Calculated properties

Compound  Symmetry  Functional  Isochoric molar heat capacity at 50 K [J/(mol K)]  Isochoric molar heat capacity at 100 K [J/(mol K)]  Isochoric molar heat capacity at 200 K [J/(mol K)]  Isochoric molar heat capacity at 298 K [J/(mol K)]  Isochoric molar heat capacity at 600 K [J/(mol K)]  Isochoric molar heat capacity at 1000 K [J/(mol K)]
Mn2Ir  Cmcm  r2SCAN meta-GGA  17.4  44.7  64.8  69.9  73.5  74.4
monoclinic Ca2HfTiO6  P21/c, monoclinic  r2SCAN meta-GGA  25  80  159  197  234  243
CoGe  Pnma  r2SCAN meta-GGA  7.6  25.4  41.2  45.6  48.8  49.4
orthorhombic AlSbO4  Cmmm, orthorhombic  r2SCAN meta-GGA  6.0  27.6  72.6  101.4  133.8  143.4
monoclinic Ni4Ge3Si  P21/m, monoclinic  r2SCAN meta-GGA  36.0  105.6  165.6  182.4  195.2  197.6
soddyite (U2SiO8·2H2O)  -  r2SCAN meta-GGA  56  128  221  275  345  377
orthorhombic KTlHgSnTe4  I222, orthorhombic  r2SCAN+rVV10  124.8  172.0  191.2  196.0  198.4  199.2
trigonal ZnPdTeO6  P-31c, trigonal  r2SCAN meta-GGA  21.6  60.3  123.3  162.9  205.2  216.9
rhombohedral Mn3CrS6  R-3, rhombohedral  r2SCAN meta-GGA  47  130  205  228  244  247
Ca3BN3  P4/mmm  r2SCAN meta-GGA  14.7  57.4  109.2  132.3  157.5  167.3
cubic Sr2AlRuO6  Fm-3m, cubic  r2SCAN meta-GGA  27  81  156  194  232  243
ZnGaCrO4  Imma  r2SCAN+U  11.9  42.0  97.3  128.8  161.0  169.4
K2TeCl6  P21/c  r2SCAN+rVV10  99.0  164.7  205.2  215.1  222.3  223.2
FeTi2O5  C2/c  r2SCAN+U  14.4  53.6  117.6  151.2  184.8  193.6
trigonal Ca2MgO3  P-3m1, trigonal  r2SCAN meta-GGA  7.8  42.0  98.4  121.8  141.6  147.0
tetragonal ErRu2Ge2  I4/mmm, tetragonal  r2SCAN meta-GGA  38.0  76.5  107.5  116.5  122.5  124.0
rhombohedral Sb8Te9  R-3m, rhombohedral  r2SCAN+rVV10  252  364  408  416  422  423
tetragonal ScRuSbO6  P42nm, tetragonal  r2SCAN meta-GGA  14.4  54.9  125.1  164.7  206.1  216.9
Ba2MgB6O12  R-3  r2SCAN meta-GGA  57  139  242  311  426  481
tetragonal ZnGaAlTe4  I-4, tetragonal  r2SCAN+rVV10  72.1  121.8  156.1  165.9  172.2  173.6
rhombohedral Mg3SeO6  R-3, rhombohedral  r2SCAN meta-GGA  9  47  128  176  226  241
orthorhombic Ba2Y(CO3)2F3  Pbcn, orthorhombic  r2SCAN meta-GGA  55  136  214  251  305  329
rhombohedral Ca3YRhO6  R-3c, rhombohedral  r2SCAN meta-GGA  28  95  183  223  260  268
ZnSnO2  C2/m  r2SCAN meta-GGA  22.0  43.6  71.2  83.6  95.2  98.0